formula	symmetry	theory	remark	result
trigonal Y₂NAs	P3m1, No. 156	SevenNet-l3i5 (machine-learned potential)	doubtful: it relaxed to a cell whose proportions differ from the given one's by over 8%	unit cell volume (4 atoms) 98.24 Å³; volume per atom 24.56 Å³
rhombohedral PdRuF₆	R3̄, No. 148	PBEsol	-	unit cell volume (hexagonal axes) 307.6 Å³; number of formula units Z 3
monoclinic GeSi₃O₈	P2/m, No. 10	revPBE	-	unit cell volume 103.8 Å³; number of formula units Z 1
Ta2SbVO10	Pm	SevenNet-0+D3(BJ) (machine-learned potential)	-	unit cell volume (14 atoms) 169.2 Å³
Zn8Al15MoO32	R-3m	r2SCANh	-	unit cell volume (hexagonal axes, 168 atoms) 1596 Å³
trigonal Cd₃HgS₂Se₂	P3m1, No. 156	PBEsol+U	-	unit cell volume 213.7 Å³; number of formula units Z 1
trigonal Al₂GaP₃	P3m1, No. 156	MACE-MPA-0 (machine-learned potential)	-	unit cell volume (6 atoms) 124.7 Å³
tetragonal Ta₂CuPtPd₁₂	I4/mmm, No. 139	HSE06	-	unit cell volume (Z = 2) 477.2 Å³; volume per atom 14.91 Å³
monoclinic chromium heminitride	P2₁/c, No. 14	r2SCAN	-	unit cell volume 62.88 Å³; number of atoms in the cell 6; volume per atom 10.48 Å³
cubic PdGaSn	F4̄3m, No. 216	HSE03	-	unit cell volume 241.0 Å³; number of formula units Z 4
cubic Zr₃GeO₈	P4̄3m, No. 215	MACE-MPA-0 (machine-learned potential)	-	unit cell volume 134.9 Å³; number of formula units Z 1
tetragonal Tl₂CdSnSe₄	I4̄2m, No. 121	HSEsol	-	unit cell volume (Z = 2) 437.9 Å³
rhombohedral RbCu₃Se₂	R3̄m, No. 166	r2SCAN+rVV10	-	unit cell volume (hexagonal axes, 18 atoms) 400.5 Å³; volume per atom 22.25 Å³
tetragonal Pb₆CuTi₅O₁₇	P4mm, No. 99	r2SCAN+rVV10	-	unit cell volume (29 atoms) 383.1 Å³; volume per atom 13.21 Å³
orthorhombic Cu₂VSe₂S₂	Cmm2, No. 35	r2SCAN+D3(BJ)	-	unit cell volume (14 atoms) 301.2 Å³
rhombohedral In₂Si₅	R3̄m, No. 166	r2SCAN	-	unit cell volume (hexagonal axes, Z = 3) 406.4 Å³